Simulation summary

CdHg₃Te₄ (P4̄3m) / DFT (PBEsol) / unit-cell volume 275.4 Å³ / number of formula units Z 1
HfBiTe (R3̄m) / r²SCAN+D3(BJ) / unit cell volume (hexagonal axes, 18 atoms) 532.6 Å³